Calculations on zinc-blende InAs (space group F-43m) with SevenNet-l3i5+D3(BJ) (machine-learned potential) yield a volume of the conventional unit cell of 229.0 Å³ and a number of formula units Z of 4.
Calculations on monoclinic V2Mo2Al (space group No. 12) with r2SCAN meta-GGA yield a volume of the conventional unit cell of 145.8 Å³ and a number of atoms in the cell of 10.
With r2SCAN meta-GGA, we obtain for tetragonal CdPdPtGe2 (space group No. 119) a volume of the conventional unit cell of 183.9 Å³ and a number of formula units Z of 2.
Calculations on orthorhombic Sr2CdAs2 (space group No. 36) with r2SCAN meta-GGA yield a volume of the conventional unit cell (20 atoms) of 580.0 Å³.
With DFT (PBEsol), we obtain for monoclinic Ba2Mg2BiAsH2 (space group No. 11) a volume of the conventional unit cell (Z = 2) of 380.3 Å³.
Calculations on orthorhombic InCu3O2 (space group No. 51) with MACE-MPA-0 (machine-learned potential) yield a volume of the conventional unit cell of 186.0 Å³ and a number of atoms in the cell of 12.
With r2SCAN meta-GGA, we obtain for monoclinic YBiO4 (space group No. 14) a volume of the conventional unit cell of 171.6 Å³ and a number of formula units Z of 2.
Calculations on ZrSiTe (space group P4/nmm) with optB86b-vdW yield a volume of the conventional unit cell (Z = 2) of 129.4 Å³.
Calculations on rhombohedral MgTe (space group No. 166) with rVV10 yield a volume of the conventional unit cell (hexagonal axes) of 400.9 Å³ and a number of formula units Z of 6.
Calculations on monoclinic Nb3Mo7 (space group No. 12) with PET-MAD-S 1.6 (machine-learned potential) yield a volume of the conventional unit cell of 326.7 Å³ and a number of atoms in the cell of 20.
With r2SCAN meta-GGA, we obtain for orthorhombic Ti3Ga5 (space group No. 47) a volume of the conventional unit cell of 123.9 Å³ and a number of formula units Z of 1.
Calculations on tetragonal YPt5Al2 (space group No. 139) with r2SCAN meta-GGA yield a volume of the conventional unit cell of 252.6 Å³ and a number of atoms in the cell of 16.